Simulation summary

Compound; Symmetry; Theory; Result
SnGeSi2O8; C2; MACE-MPA-0 (machine-learned potential); "volume of the conventional unit cell 402.2 Å³; number of atoms in the cell 24"
cubic perovskite lead titanate; -; SevenNet-l3i5 (machine-learned potential); unit cell volume (Z = 1) 62.62 Å³
MgCd3Zn2O6; P3m1; MACE-MPA-0+D3(BJ) (machine-learned potential); volume of the unit cell (Z = 2) 341.2 Å³
Li2PdO3; C2/m; r2SCAN+D3(BJ)-ATM; "unit cell volume 213.4 Å³; number of atoms in the cell 24; volume per atom 8.890 Å³"
Al2CuIrW2; F222; PET-OMAD-S (machine-learned potential); unit cell volume (24 atoms) 354.9 Å³
Heusler SnCo2Sc; -; r²SCAN; cell volume V (Z = 4) 240.5 Å³
Ni8Ge2Si; Immm; r²SCAN; cell volume (22 atoms) 249.5 Å³
Al3Tb6Sb; Pmc2_1; r²SCAN; "cell volume V (20 atoms) 541.4 Å³; volume per atom 27.07 Å³"
ordered MgS0.5Te0.5; R3m; MACE-MPA-0 (machine-learned potential); "unit cell volume (hexagonal axes) 344.5 Å³; number of atoms in the cell 12"
KAg2AlF6; Fm-3m; PET-MAD-S 1.6 (machine-learned potential); "unit cell volume (Z = 4) 586.1 Å³; volume per atom 14.65 Å³"
ScSH; P-6m2; WC; cell volume (3 atoms) 36.31 Å³
Ti4N5; I4/m; r²SCAN; "cell volume V (Z = 2) 183.1 Å³; volume per atom 10.17 Å³"